Computed values

Within r²SCAN, Ca$_{8}$Y (I4/mmm, no. 139) is found to have a G of 8.9 GPa, a Young modulus of 23.3 GPa, a ν of 0.30, a ρ of 1.81 g/cm^3, a bulk modulus (K) of 19.8 GPa and a universal anisotropy factor A$_{U}$ of 4.3.

Within r²SCAN, La$_{2}$YPd$_{4}$Ge$_{3}$ (P-4m2, no. 115) is found to have a λ at the reflectance dip of 420 nm and a reflectance at the local minimum of the reflection spectrum of 36 %.